DFT results

Within PBEsol, MoMnC (P21/c) is found to have a magnetic moment per formula unit of 0.00 μB.

Within PBE, Ti3CoCGe2 (Fd-3m) is found to have a magnetic moment per formula unit of 0.00 μB.

Within r²SCAN+rVV10, PbSn2ClF5 (Cm) is found to have a magnetic moment per formula unit of 0.00 μB.

VOBr (Pmmn) was studied in LDA (remark: other calculations of this phase find no net moment), where its magnetic moment per formula unit equals 2.00 μB.

Within vdW-DF2, L12 ScRh3 is found to have a magnetic moment per formula unit of 0.00 μB.

Ge2SeS (Pmn2_1) was studied in r²SCAN+rVV10, where its magnetic moment per formula unit equals 0.00 μB.

Within PBE, CoRu (P4/mmm) (remark: doubtful) is found to have a magnetic moment per formula unit of 0.43 μB.

Y3Bi8InTa4O28 (P2/m) was studied in r²SCANh, where its magnetic moment per formula unit equals 0.00 μB.

Within PBEsol+SOC, TaMnFe2Co4As4 (Pm) (remark: another spin order may be lower) is found to have a magnetic moment per formula unit of 9.22 μB.

Th3Ge3BH2 (P-62m) was studied in r2SCAN, where its magnetic moment per formula unit equals 0.00 μB.

Within r²SCAN+U, Ni3HfO5 (Pmn2_1) is found to have a magnetic moment per formula unit of 0.00 μB.

Within r2SCAN, Ti2CN (I4_1/amd) is found to have a magnetic moment per formula unit of 0.00 μB.